First-principles data

At the DFT-r2SCAN level, tetragonal BiHfIr2SnTa (space group P-4m2) shows a G-modulus of 72 GPa and an elastic modulus (E) of 190 GPa.

At the DFT-r2SCAN level, α-AlH4K shows a G-modulus of 8 GPa and an elastic modulus (E) of 19 GPa.

At the DFT-r2SCAN level, tetragonal NS3Y4 (space group I4/mmm) shows a G-modulus of 66 GPa and an elastic modulus (E) of 164 GPa.

At the DFT-r2SCAN level, Zr2Co2Pb (space group Cmmm) shows a G-modulus of 53 GPa and an elastic modulus (E) of 136 GPa.